First-principles data

We ran DFT-r2SCAN on a-ZrO2 covered by W3Tc (remark: a learned potential made the glass; this method failed a lab check: effective work function on HfO₂) and found that its effective workfunction Φ_eff is 4.06 eV.
We ran DFT-HSE06 on RbAgCaCl4 [P21/m] and found that its calculated band gap is 4.9 eV.